DFT results

KYNa2I5Br (space group No. 1); PBEsol; static k value: 6.3